First-principles data

orthorhombic Li2MnN2 (Ibam, no. 72)
functional: r2SCAN
cell volume V: 200.4 Å³
number of atoms in the cell: 20

InAl2GaAs2Sb2 (Pm)
functional: MS0
volume of the conventional unit cell: 219.0 Å³
number of formula units Z: 1

SrFe2TiO6 (R32)
functional: AM05
remark: not the ground state
volume of the conventional unit cell (hexagonal axes): 314.6 Å³
number of formula units Z: 3

tetragonal Ga2SiO5 (I41/amd, no. 141)
functional: r2SCAN
cell volume V (32 atoms): 345.6 Å³

BaGeTeO6 (P312)
functional: r2SCAN
unit cell volume: 132.1 Å³
number of formula units Z: 1

YNiAl6 (P4/mmm)
functional: r2SCAN
volume of the unit cell (8 atoms): 142.2 Å³
volume per atom: 17.77 Å³

hexagonal Ca5Ir3S12 (P-62m, no. 189)
functional: MACE-MPA-0 (machine-learned potential)
volume of the conventional unit cell (20 atoms): 416.9 Å³

orthorhombic Ta3Nb (Cmcm, no. 63)
functional: r2SCAN
unit cell volume: 289.3 Å³
number of formula units Z: 4